First-principles data

Crystal; Symmetry; Theory; Result
tetragonal InCuH₂O₂; P4̄m2; DFT-PBE; "unit cell volume (Z = 1) 67.91 Å³; volume per atom 11.32 Å³"
GaSb-I; -; r²SCAN+rVV10; unit cell volume (Z = 4) 228.0 Å³
cubic TlTaO₃; Pm3̄m; DFT-PBEsol; "unit cell volume 65.60 Å³; number of formula units Z 1; volume per atom 13.12 Å³"
EuPtGe; P213; DFT-r2SCAN; "unit cell volume 278.9 Å³; number of atoms in the cell 12"
chalcopyrite ZnGeP2; I-42d; DFT-PBEsol; volume of the unit cell (16 atoms) 315.3 Å³
monoclinic GeSnSeTe; Cm; DFT-PBEsol; "cell volume V 421.5 Å³; number of formula units Z 4; volume per atom 26.34 Å³"
trigonal Ba₃Au; P3̄m1; DFT-r2SCAN; conventional cell volume (Z = 1) 218.5 Å³
monoclinic Li₂LaYTe₄; P2/m; PET-MAD-S 1.6 (machine-learned potential); "cell volume 240.1 Å³; number of formula units Z 1"
monoclinic Ru₂Rh₃Pt₂; C2/m; DFT-HSE06; conventional cell volume (Z = 2) 193.7 Å³
theta-CuGa₂; -; DFT (LDA); unit cell volume (3 atoms) 43.93 Å³
orthorhombic Na₂PbS₂; Pbcn; DFT-r2SCAN; volume of the conventional unit cell (Z = 4) 506.6 Å³
tetragonal TaW₂C; P4/nmm; DFT-r2SCAN; volume of the unit cell (8 atoms) 109.6 Å³
tetragonal Rb₂GeBr₂F₄; I4/mmm; optB86b-vdW; unit cell volume (Z = 2) 444.2 Å³
hexagonal AgF₂H; P6₃/mmc; MACE-MPA-0 (machine-learned potential); "volume of the conventional unit cell 121.4 Å³; number of atoms in the cell 8; volume per atom 15.18 Å³"
monoclinic NaSbS₂; C2/m; HSE06+D3; "conventional cell volume 346.1 Å³; number of atoms in the cell 16; volume per atom 21.63 Å³"
orthorhombic Eu₃YV₄O₁₆; C222; DFT-r2SCAN; cell volume (48 atoms) 660.5 Å³
ScRe2CoB3; Cmcm; DFT-r2SCAN; unit-cell volume (Z = 4) 291.2 Å³
TiBC; P63/mmc; DFT-PBEsol; "unit cell volume 47.46 Å³; number of formula units Z 2"
monoclinic GaSe; C2/m; PET-MAD-S 1.6+D3(BJ) (machine-learned potential); "cell volume V 200.9 Å³; number of atoms in the cell 8"
monoclinic Ag₃InGeO₅; Cm; DFT-r2SCAN; conventional cell volume (40 atoms) 535.6 Å³
triclinic MnAl₁₅Sn₈O₃₂; P1; DFT-r2SCAN; "conventional cell volume 791.3 Å³; number of atoms in the cell 56"
monoclinic Sb₃SCl₇; Cm; r²SCAN+rVV10; conventional cell volume (22 atoms) 665.7 Å³
tetragonal Cs₂MnSnCl₆; P4/mmm; r²SCAN+rVV10; volume of the unit cell (Z = 1) 300.4 Å³
Ca4Nd2Pb2CO; P4/mmm; revTPSS; unit cell volume (10 atoms) 245.4 Å³